Simulation summary

r2SCAN+U gives Na2NiTiO4 in C2/c a mean atomic volume of 10 Å³/atom.